Calculated properties

Al₃InSb₂As₂ (space group P4̄m2) by r2SCAN meta-GGA -> conduction-band effective mass 0.12 m0
zinc-blende GaSb (space group F4̄3m) by MS2 -> conduction-band effective mass 0.03 m0; vs measured: electron mass = 0.042 m_e (zincblende, 300 K)
ScIn2Ga3N6 (space group Cm) by SCAN -> conduction-band effective mass 0.16 m0
zinc-blende Si₀.₅Ge₀.₅, (001) in-plane biaxial strain of -0.5% by DFT (PBE) -> conduction-band effective mass 0.27 m0